Crystal  Space group  Case  Functional  Remark  Result
monazite-type SrSeO₄  -  O vacancy defect, 4e site (0.41, 0.22, 0.12), in equilibrium with the decomposition products of the host  r2SCAN with HSE06 band edges  further charges may be stable  formation energy E_f of the defect with charge +2 for a Fermi level at the top of the valence band -2.87 eV; formation energy E_f of the defect with charge +1 for a Fermi level at the top of the valence band -1.35 eV; formation energy E_f of the defect with charge 0 for a Fermi level at the top of the valence band 0.21 eV
Cl6 K1 Pu1 Tl1  P3̄1c, no. 163  -  r2SCAN+rVV10  -  E_f -1.98 eV/atom
K2Li2PaTe4  C2/m  -  HSE  -  calculated direct band gap 2.12 eV
Te5 Zr1  Cmcm, no. 63  -  r2SCAN+rVV10  -  zz component of the Zr electric-field-gradient tensor in its principal axis system -3.57 ×10²¹ V/m²; modulus of the zirconium nuclear quadrupole coupling e²Qq/h 15.2 MHz; Zr NQR frequency ν_NQR (highest line) 4.54 MHz
Ag3 S1 Se3 V1  R3m, no. 160  -  r2SCAN+rVV10 and r2SCAN  -  max. thickness-shear k² 3.1 %; highest e_31,f under substrate clamping 0.17 C m⁻²; energy harvesting figure of merit in the optimum orientation 0.46 GPa
C₁₄H₁₄N₂NiO₅S₂  P1̄, no. 2  -  r2SCAN+rVV10  -  rigidity modulus 6.5 GPa; Young's modulus (Y) 17.0 GPa; Poisson's ratio 0.31; ρ_calc 1.81 g/cm^3; bulk modulus −V(∂P/∂V) 13.9 GPa; A^U 2.8
high-pressure UO₃  -  -  r²SCAN  -  m*_DOS (electrons) 32 m0; effective density of states at the conduction band edge at room temperature 4.5e+21 cm⁻³; energy distance from the lowest conduction band to the next 0.00 eV; effective mass (holes) 2.4 m0; hole density-of-states effective mass 4.2 m0; effective density of states at the valence band edge at room temperature 2.2e+20 cm⁻³
Li2Mn2Si2O7  Ama2  (011) surface  r2SCAN+U+rVV10  -  γ_surf 0.82 J/m²
O2 Po1  Fm3̄m, no. 225  -  r²SCAN  -  m_e* 0.32 m0
Al5 Ga1 N6  P31m, no. 157  -  GGA-PBEsol  -  calculated direct band gap 3.716 eV
CdSO₄·H₂O  P2₁/c, no. 14  Cd self-interstitial  r2SCAN with HSE06 band edges  -  E_ZPL (hole capture, initial charge 0) 3.65 eV; lattice relaxation energy for hole capture by the 0 charge state 1.81 eV; avg. phonon energy (h⁺ capture at q = 0) 51 meV; classical activation energy for non-radiative capture of a hole by the defect with charge 0 0.47 eV; PL band maximum ħω_max for radiative capture of a VBM hole in charge state 0 1.84 eV; PL band width W(300 K) for hole capture by the 0 state 0.82 eV
La2 Mg1 O6 Sn1  R3̄, no. 148  conduction-band electrons  r2SCAN+SOC  -  S (900 K, doping 1e+18 cm⁻³) -865 μV/K; S (900 K, doping 1e+19 cm⁻³) -667 μV/K; S (900 K, doping 1e+20 cm⁻³) -469 μV/K; S (900 K, doping 1e+21 cm⁻³) -276 μV/K
Ni1 P1 S1  Pca2₁, no. 29  -  r²SCAN  -  calculated band gap 0.00 eV
Ni1 O4 Pd1 Zn1  P4₁22, no. 91  -  r2SCAN+U  -  bulk modulus 183 GPa
Co1 Na1 O6 Sm1 W1  P2₁, no. 4  T/K = 300  r2SCAN+U  -  cubic-to-harmonic force ratio in percent at classical thermal displacements 16; percentage contribution of four-phonon processes to the scattering of heat-carrying phonons 4; Wigner coherence term as a percentage of total κ_L 11
As1 Ba6 P2 S1  P2₁/c, no. 14  -  r2SCAN+rVV10  -  number of 5p electrons per barium atom in filled states 6.0; mean energy of the filled barium 5p states measured from the Fermi level -14.23 eV; number of 4s electrons per arsenic atom in filled states 1.8; mean energy of the filled arsenic 4s states measured from the Fermi level -9.75 eV; number of 4p electrons per arsenic atom in filled states 5.0; mean energy of the filled arsenic 4p states measured from the Fermi level -1.86 eV